Within r2SCAN meta-GGA, PbMgF4 in Cmc21 is found to have a volume of the conventional unit cell of 324.7 Å³, a number of formula units Z of 4 and a volume per atom of 13.53 Å³. Rh2P in Fm-3m was studied in r2SCAN meta-GGA, where its volume of the conventional unit cell equals 167.0 Å³, its number of atoms in the cell equals 12 and its volume per atom equals 13.92 Å³.